First-principles data

## BaCdSbF (P4/nmm)
r2SCAN+rVV10 results
density: 6.36 g/cm³
cohesive energy: 3.86 eV/atom

## Hf3Si2 (No. 127)
r2SCAN results
rms displacement along one axis at 298 K (Hf): 0.058 Å
rms displacement along one axis at 298 K (Si): 0.063 Å

## LaFe4Cm3O12 (No. 6)
r2SCAN+U results
electron effective mass: 11.00 m_e

## Hf3Ti7Ga3Sb3 (No. 189)
r2SCAN results
resistivity times mean free path along worst axis: 35.5 ×10⁻¹⁶ Ω m²

## TiTaSn4 (No. 140)
r2SCAN results
bulk modulus: 97 GPa

## RuPd5 (P-62m)
MACE-MPA-0 (machine-learned potential) results
remark: without LO-TO splitting
highest zone-center phonon: 176 cm-1

## ScTe2 (No. 12)
r2SCAN+rVV10 results
states at the Fermi level per eV per atom of its element (Sc 3d): 0.15
states at the Fermi level per eV per atom of its element (Te 5s): 0.006
states at the Fermi level per eV per atom of its element (Te 5p): 0.13

## YNi2Sb2 (No. 129)
LDA results
density of states within about 0.2 eV of the Fermi level: 0.427 states/eV per atom